## cubic PtRu₃ [Pm-3m]
LDA results
conventional cell volume: 53.65 Å³
number of atoms in the cell: 4

## monoclinic Cd₂Ni₆Y₁₁ [Cm]
r2SCAN results
conventional cell volume (38 atoms): 894.9 Å³

## Cd4AgGaO6 [P2/m]
PBE results
conventional cell volume: 155.4 Å³
number of formula units Z: 1

## triclinic Nb₂AsP [P1]
PET-MAD-S 1.6 (machine-learned potential) results
conventional cell volume: 268.1 Å³
number of atoms in the cell: 16

## tetragonal ZnIr₂Ti [P4/mmm]
PBEsol results
conventional cell volume: 55.52 Å³
number of formula units Z: 1
volume per atom: 13.88 Å³

## CsZn2F5 [Cc]
PBE results
conventional cell volume: 597.8 Å³
number of atoms in the cell: 32
volume per atom: 18.68 Å³

## orthorhombic Pb₂Cs₂I₂Cl₃Br [Amm2]
r²SCAN+SOC results
conventional cell volume: 803.5 Å³
number of atoms in the cell: 20
volume per atom: 40.18 Å³

## Ir2GeSi [Pmn21]
PET-OMAD-S (machine-learned potential) results
conventional cell volume: 117.5 Å³
number of formula units Z: 2
volume per atom: 14.69 Å³

## orthorhombic Rh₅IrWTa [Amm2]
r²SCAN+rVV10 results
conventional cell volume: 226.6 Å³
number of formula units Z: 2

## Fe2CuAl2Ga [I4/mmm]
SevenNet-0 (machine-learned potential) results
conventional cell volume (Z = 4): 294.7 Å³

## monoclinic GaAlIn₂Te₄ [Cm]
r2SCAN results
conventional cell volume: 520.7 Å³
number of formula units Z: 2
volume per atom: 32.54 Å³

## trigonal Pt₂Co₃O₇ [P-3c1]
r2SCAN results
conventional cell volume: 705.6 Å³
number of formula units Z: 6
volume per atom: 9.800 Å³

## Sc4BiSb3Se4 [I4mm]
r2SCAN results
conventional cell volume: 592.9 Å³
number of formula units Z: 2

## tetragonal Mg₂Sc [I4₁/amd]
r2SCAN results
conventional cell volume (Z = 8): 557.3 Å³

## tetragonal CoMnBaSi₂ [P4/nmm]
r2SCAN results
conventional cell volume (10 atoms): 201.9 Å³

## rhombohedral B4C [R-3m]
PBEsol results
conventional cell volume (hexagonal axes): 329.5 Å³
number of formula units Z: 9

## orthorhombic BiSr₄SbTe [I2₁2₁2₁]
r²SCAN+rVV10 results
conventional cell volume: 999.6 Å³
number of formula units Z: 4

## NaAgZnSnS4 [I-4]
mBEEF results
conventional cell volume (Z = 2): 386.0 Å³

## Cs2KLuCl6 [Fm-3m]
TPSS results
remark: doubtful: the result may have an error that comes from the set-up or the analysis
conventional cell volume (40 atoms): 1349 Å³

## Hf2Te3 [P3m1]
r²SCAN+D4 results
conventional cell volume: 137.1 Å³
number of atoms in the cell: 5
volume per atom: 27.41 Å³

## LuBN2 [I-42d]
r²SCAN+rVV10 results
conventional cell volume (Z = 4): 147.5 Å³

## tetragonal IrAgCo₄Ti₂ [P4/mmm]
MACE-MPA-0 (machine-learned potential) results
conventional cell volume: 103.4 Å³
number of formula units Z: 1

## rhombohedral AlGaP₂ [R3m]
PET-MAD-S 1.6 (machine-learned potential) results
conventional cell volume (hexagonal axes): 489.0 Å³
number of formula units Z: 6

## monoclinic RuFe [C2/m]
PBEsol results
conventional cell volume (8 atoms): 93.44 Å³

## triclinic Pu₃ZnBa₄O₁₂ [P-1]
r2SCAN results
conventional cell volume: 318.2 Å³
number of formula units Z: 1

## SrY4O6 [Cmcm]
r2SCAN results
conventional cell volume (Z = 4): 638.0 Å³

## orthorhombic Ni₃CuO₄ [Cmmm]
r²SCAN+U results
conventional cell volume: 148.5 Å³
number of atoms in the cell: 16

## monoclinic Be₂KBr₃Cl₂ [C2]
r²SCAN+rVV10 results
conventional cell volume: 403.2 Å³
number of formula units Z: 2

## triclinic C₂H₇ClN₄O₄Se [P-1]
r²SCAN+D3(BJ) results
conventional cell volume (38 atoms): 408.9 Å³
volume per atom: 10.76 Å³

## monoclinic Zn₃MgO₄ [Cc]
PET-OMat-S+D3(BJ) (machine-learned potential) results
conventional cell volume: 386.3 Å³
number of formula units Z: 4

## monoclinic Au₃Ag₂MgCa [C2]
BEEF-vdW results
conventional cell volume: 292.1 Å³
number of formula units Z: 2

## tetragonal ZrSc₂Mg [P4mm]
r2SCAN results
conventional cell volume (4 atoms): 94.92 Å³